DFT results

Calculations on CoV2Se4 in C2/m with r2SCAN meta-GGA yield a cell volume (14 atoms) of 264.5 Å³. With SevenNet-0 (machine-learned potential), we obtain for BaAg2Se2 in P-3m1 a cell volume of 136.5 Å³, a number of atoms in the cell of 5 and a volume per atom of 27.30 Å³. With r2SCAN meta-GGA, we obtain for CrSi2N4 in Fd-3m a cell volume of 495.0 Å³ and a number of formula units Z of 8. With r2SCAN meta-GGA, we obtain for orthorhombic Y2SeS2 in Fddd, no. 70 a cell volume (Z = 16) of 2168 Å³. With SevenNet-0+D3(BJ) (machine-learned potential), we obtain for AuInTe2 in P1 a cell volume of 227.3 Å³, a number of atoms in the cell of 8 and a volume per atom of 28.41 Å³. Calculations on cubic Cu3Ge (copper germanide) in Pm-3m, no. 221 with MACE-MPA-0 (machine-learned potential) yield a cell volume of 51.54 Å³, a number of formula units Z of 1 and a volume per atom of 12.89 Å³. With r2SCAN+rVV10, we obtain for ZrTe2 in C2/m a cell volume of 559.3 Å³ and a number of atoms in the cell of 18. With PET-OMAD-S (machine-learned potential), we obtain for tetragonal Ba2Sb in I4/mmm, no. 139 a cell volume of 494.7 Å³, a number of formula units Z of 4 and a volume per atom of 41.23 Å³.